Simulation summary

[r2SCAN+rVV10] VOF₃ (space group No. 7): single-crystal elastic constant C44 = 24.9 GPa, single-crystal elastic constant C55 = 19.5 GPa, single-crystal elastic constant C66 = 15.8 GPa, single-crystal elastic constant C15 = -4.8 GPa, single-crystal elastic constant C25 = 4.1 GPa, single-crystal elastic constant C35 = -9.1 GPa
[r2SCAN+rVV10] C₅H₉NO₂ (space group No. 19): single-crystal elastic constant C44 = 10.5 GPa, single-crystal elastic constant C55 = 4.3 GPa, single-crystal elastic constant C66 = 9.5 GPa
[r2SCAN] Ba₂AgAu₃ (space group No. 69): single-crystal elastic constant C11 = 49.7 GPa, single-crystal elastic constant C12 = 30.5 GPa, single-crystal elastic constant C13 = 30.5 GPa, single-crystal elastic constant C22 = 88.7 GPa, single-crystal elastic constant C23 = 58.0 GPa, single-crystal elastic constant C33 = 89.0 GPa
[r2SCAN] La₄RuIr₂ (space group No. 12): single-crystal elastic constant C11 = 82.8 GPa, single-crystal elastic constant C12 = 57.8 GPa, single-crystal elastic constant C13 = 47.2 GPa, single-crystal elastic constant C22 = 139 GPa, single-crystal elastic constant C23 = 65.6 GPa, single-crystal elastic constant C33 = 87.0 GPa
[r2SCAN] ZrIrIn₅ (space group No. 123): single-crystal elastic constant C11 = 159 GPa, single-crystal elastic constant C12 = 56.6 GPa, single-crystal elastic constant C13 = 75.1 GPa, single-crystal elastic constant C33 = 145 GPa, single-crystal elastic constant C44 = 33.3 GPa, single-crystal elastic constant C66 = 33.0 GPa
[r2SCAN] Sr₆Ag₅Zn (space group No. 65): single-crystal elastic constant C11 = 53.0 GPa, single-crystal elastic constant C12 = 17.6 GPa, single-crystal elastic constant C13 = 21.8 GPa, single-crystal elastic constant C22 = 53.3 GPa, single-crystal elastic constant C23 = 21.6 GPa, single-crystal elastic constant C33 = 49.6 GPa
[r2SCAN] Cu₄Au₃Al₂ (space group No. 2): single-crystal elastic constant C45 = -1.7 GPa, single-crystal elastic constant C46 = 14.8 GPa, single-crystal elastic constant C56 = 0.7 GPa
[r2SCAN] Ba₃Ir₄Zn₂ (space group No. 12): single-crystal elastic constant C46 = 6.7 GPa
[r2SCAN] Cu₂HgSiSeS₃ (space group No. 8): single-crystal elastic constant C11 = 135 GPa, single-crystal elastic constant C12 = 40.8 GPa, single-crystal elastic constant C13 = 62.6 GPa, single-crystal elastic constant C22 = 121 GPa, single-crystal elastic constant C23 = 64.5 GPa, single-crystal elastic constant C33 = 95.4 GPa
[r2SCAN] InTaF₆ (space group No. 225): single-crystal elastic constant C11 = 29.5 GPa, single-crystal elastic constant C12 = 6.3 GPa, single-crystal elastic constant C44 = 0.2 GPa
[r2SCAN] ZnGaAl₃ (space group No. 11) (remark: elastically unstable): single-crystal elastic constant C11 = 97.2 GPa, single-crystal elastic constant C12 = 57.8 GPa, single-crystal elastic constant C13 = 70.2 GPa, single-crystal elastic constant C22 = 99.5 GPa, single-crystal elastic constant C23 = 60.8 GPa, single-crystal elastic constant C33 = 120 GPa
[r2SCAN] Sc₃Se₂ (space group No. 62): single-crystal elastic constant C11 = 166 GPa, single-crystal elastic constant C12 = 53.7 GPa, single-crystal elastic constant C13 = 53.9 GPa, single-crystal elastic constant C22 = 163 GPa, single-crystal elastic constant C23 = 56.9 GPa, single-crystal elastic constant C33 = 145 GPa
[r2SCAN+U] Cs₂KNiF₆ (space group No. 139) (remark: elastically unstable): single-crystal elastic constant C11 = 68.3 GPa, single-crystal elastic constant C12 = 32.9 GPa, single-crystal elastic constant C13 = 21.8 GPa, single-crystal elastic constant C33 = 77.1 GPa, single-crystal elastic constant C44 = 16.4 GPa, single-crystal elastic constant C66 = -38.1 GPa
[r2SCAN] BaZr4(PO4)6 (space group R-3): single-crystal elastic constant C11 = 97.1 GPa, single-crystal elastic constant C12 = 13.4 GPa, single-crystal elastic constant C13 = 54.3 GPa, single-crystal elastic constant C33 = 154 GPa, single-crystal elastic constant C44 = 66.0 GPa, single-crystal elastic constant C14 = -13.5 GPa
[r2SCAN] BaWO₄ (space group No. 14): single-crystal elastic constant C44 = 29.3 GPa, single-crystal elastic constant C55 = 22.1 GPa, single-crystal elastic constant C66 = 42.5 GPa, single-crystal elastic constant C15 = -12.6 GPa, single-crystal elastic constant C25 = -17.6 GPa, single-crystal elastic constant C35 = -23.7 GPa
[r2SCAN] V₂MoPd (space group No. 129): single-crystal elastic constant C11 = 334 GPa, single-crystal elastic constant C12 = 165 GPa, single-crystal elastic constant C13 = 156 GPa, single-crystal elastic constant C33 = 283 GPa, single-crystal elastic constant C44 = 29.3 GPa, single-crystal elastic constant C66 = 62.9 GPa